Simulation summary

Q: What does GFN1-xTB (tight binding) give for TiSeS (space group P-3m1, no. 164) (remark: doubtful: it relaxed to a cell whose proportions differ from the given one's by over 8%)?
A: The unit cell volume (Z = 2) is 109.3 Å³ and the volume per atom is 18.22 Å³.

Q: What does DFT-r2SCAN give for Sr<sub>4</sub>Al<sub>3</sub>InSn<sub>4</sub> (space group P3m1, no. 156)?
A: The volume of the unit cell (12 atoms) is 354.1 Å³.